| compound | symmetry | theory | result |
|---|---|---|---|
| tetragonal lithium iron arsenide (LiFeAs) | P4/nmm, no. 129 | GGA-PBE | unit cell volume (Z = 2) 87.47 Å³ |
| orthorhombic gallium monoxide (GaO) | Immm, no. 71 | PET-OMat-S (machine-learned potential) | unit cell volume 112.4 Å³; number of formula units Z 4; volume per atom 14.06 Å³ |
| CdHg3S4 | R3m | r²SCAN | unit cell volume (hexagonal axes) 624.1 Å³; number of formula units Z 3 |
| Ti2NAs | R3m | GGA-PBEsol | unit cell volume (hexagonal axes) 150.1 Å³; number of formula units Z 3; volume per atom 12.51 Å³ |
| orthorhombic Bi₃NbO₅ | Pca2₁, no. 29 | r2SCAN+rVV10 | unit cell volume (Z = 4) 644.0 Å³ |
| hexagonal Hf₃Ti | P6₃/mmc, no. 194 | r²SCAN | unit cell volume 168.9 Å³; number of formula units Z 2; volume per atom 21.11 Å³ |
| Rb3(SH)2(SeH) | P21/c | r2SCAN+rVV10 | unit cell volume (Z = 4) 953.3 Å³ |
| La2InGa3Al4 | Amm2 | HSE | unit cell volume 427.6 Å³; number of formula units Z 2 |